DFT results

According to r²SCAN, BaSrMg6 (Amm2) has a nearest neighbours (Mg–Mg) of 3.10 Å, a nearest neighbours (Sr–Mg) of 3.61 Å and a nearest neighbours (Ba–Mg) of 3.64 Å.
At the r²SCAN level, BaPtV2O8 (P-3) shows a rms displacement at 298 K (Ba, c) of 0.090 Å, a rms displacement at 298 K (Ba, perpendicular to c) of 0.120 Å, a rms displacement at 298 K (Pt, c) of 0.078 Å, a rms displacement at 298 K (Pt, perpendicular to c) of 0.064 Å, a rms displacement at 298 K (V, c) of 0.083 Å and a rms displacement at 298 K (V, perpendicular to c) of 0.074 Å.
At the r2SCAN with HSE06 band edges level, B_O in sapphire (Al2O3) (remark: further charges may be stable) shows a transition level above valence band (+3/+2) of 3.50 eV, a transition level below conduction band (+3/+2) of 4.60 eV, a transition level above valence band (+2/+1) of 4.44 eV, a transition level below conduction band (+2/+1) of 3.65 eV, a transition level above valence band (+1/0) of 4.61 eV and a transition level below conduction band (+1/0) of 3.48 eV.
According to r²SCAN, neutral V_Co in FeCo7 (Fmmm, #69) (Wyckoff position 16j (0.25, 0.25, 0.13), Co-rich limit) has a unrelaxed formation energy of 1.85 eV and a change of net moment of -1.4 μB.
At the r²SCAN level, Y2Pd9Pt (P4/mmm, #123) shows an interband ε2 (0.5 eV) of 56, an interband ε2 (0.75 eV) of 47, an interband ε2 (1 eV) of 50, an interband ε2 (1.25 eV) of 30, an interband ε2 (1.5 eV) of 25 and an interband ε2 (2 eV) of 13.
At the GGA-PBEsol level, TiNbRu4Al2 (P4/mmm) shows a lowest optical phonon at the zone centre (negative if imaginary) of 150.7 cm⁻¹, a resistivity from phonons at 300 K (in the basal plane) of 18.85 μΩ cm, a resistivity from phonons at 300 K (along c) of 19.85 μΩ cm, an electron-phonon coupling constant λ of 0.268 and an electrons' mean free path at 300 K of 7.645 nm.
According to HSE, arsenic-tellurium-selenium glass (53 at.% As, 29.6 at.% Te and 17.4 at.% Se) (remark: a learned potential made the glass) has a calculated gap without tail states of 1.574 eV.
At the r²SCAN level, Cu3FeCr8Se16 (P-4m2, #115) shows a mean Bader charge (Cu) of 0.50 e, a mean Bader charge (Fe) of 1.06 e, a mean Bader charge (Cr) of 1.25 e and a mean Bader charge (Se) of -0.78 e.
According to r2SCAN+rVV10 with HSE06 band edges, In_Ga in BiIn2GaS6 (P21/m, #11) (under the most favorable growth conditions for the defect) (remark: further charges may be stable) has a formation energy with Fermi level in mid gap of 0.04 eV.
At the r²SCAN level, BaCu2CoSe4 (Ama2, #40) (temp. 300 K) shows a frequency below which heat is carried (50%) of 29 cm-1 and a frequency below which heat is carried (90%) of 76 cm-1.
At the r²SCAN level, NiCl2 (P21/c, #14) shows a calculated band gap of 0.38 eV. Experimentally, NiCl2 (R-3m) has a band gap of 4.7 eV.
According to r²SCAN, SrPdAgGa2 (I-4m2, #119) has an energy of formation of -0.52 eV per atom.
According to r2SCAN+rVV10, SbPSe3 (Pnma, #62) has an energy above hull of 92 meV/atom, a cohesive energy of 3.00 eV/atom, a density of 5.21 g/cm³ and a formation energy with spin-orbit coupling of -0.103 eV/atom.
According to HSE, Ru2OsAl6 (C222) has a calculated band gap of 0.83 eV.
According to HSE, Ag2MgGeS4 (Pc, #7) has a calculated least direct gap of 2.60 eV, a calculated band gap with spin-orbit coupling of 2.59 eV, a density of 4.04 g/cm³ and an energy above competing phases of -18 meV/atom.
According to r²SCAN, Pd2PtSn2 (Cmc21, #36) has a unscreened plasma energy of free electrons of 4.83 eV, a least unscreened plasma energy over polarisations of 3.50 eV, a lowest plasmon of 14.28 eV, a plasmonic quality −ε1/ε2 at 633 nm of 0.12, a sunlight absorbed by an opaque piece of 40 % and a daylight through a 10 nm film of 23 %.
At the PET-OMAD-S (machine-learned potential) level, Sr2YAgSe4 (P2/m) shows a shear modulus (Hill average) of 23.18 GPa, a Young's modulus (Hill average) of 60.73 GPa, a highest zone-centre vibration of the computed cell of 193.2 cm⁻¹, a Poisson's ratio (Hill average) of 0.310, a longitudinal speed of sound in a polycrystal of 3.933 km/s and a transverse speed of sound in a polycrystal of 2.063 km/s.
According to r2SCAN+rVV10, PtPb3Bi (P42/mnm, #136) has a mean Bader charge (Pt) of -0.90 e, a mean Bader charge (Pb) of 0.25 e and a mean Bader charge (Bi) of 0.15 e.
According to r²SCAN, ScMgSn4 (I4/mcm, #140) has a wavelength (dip in reflectance) of 510 nm and a reflectance (dip in reflectance) of 56 %.
At the r2SCAN+rVV10 level, CaAu2GeSe4 (I222) shows an energy of formation of -0.65 eV per atom.
At the r²SCAN level, neutral H_i in YSc2S3 (P-3m1, #164) (24-atom host supercell, chemical potentials taken from the elemental phases) shows a defect formation energy of 0.31 eV.
At the r²SCAN level, Ag3Au (Pmmm, #47) shows a plasma frequency of 8.36 eV, a rms Fermi velocity of 13.3 ×10⁵ m/s, a resistivity times mean free path of 9.70 ×10⁻¹⁶ Ω m², a lowest plasma frequency of 8.08 eV, a highest plasma frequency of 8.84 eV and a resistivity times mean free path along best axis of 8.43 ×10⁻¹⁶ Ω m².
According to r2SCAN+rVV10, BiAlSCl4 (I-4, #82) has a quadrupole coupling size (Al) of 4.16 MHz, a highest NQR line (Al) of 1.10 MHz, a field gradient Vzz (S) of -3.52 ×10²¹ V/m², a field gradient's asymmetry (S) of 0.95, a quadrupole coupling size (S) of 5.90 MHz and a highest NQR line (S) of 3.36 MHz.
At the r2SCAN+rVV10 level, MoS2 monolayer/V (100) (remark: the sheet didn't stay whole) shows a unrelaxed work of separation of 4.898 J/m², a spacing of 1.691 Å, a work function of the contact of 3.927 eV and a change of vacuum level on adding the sheet of 1.382 eV.